First-principles data

According to r2SCAN meta-GGA, Bi4Ti3O12 in No. 9 (at 300 K) has a frequency at 50% cumulative lattice thermal conductivity for 100 nm grains of 105 cm^-1 and a frequency at 90% cumulative lattice thermal conductivity for 100 nm grains of 464 cm^-1.

According to r²SCAN+rVV10, BiCdSe2Cl in No. 12 has a Bi 6s orbital occupancy per atom of 1.9, an occupied Bi 6s band centre relative to the VBM of -10.14 eV, a Bi 6p orbital occupancy per atom of 2.3, a Cd 4d orbital occupancy per atom of 10, an occupied Cd 4d band centre relative to the VBM of -7.90 eV and a Se 4p orbital occupancy per atom of 4.7.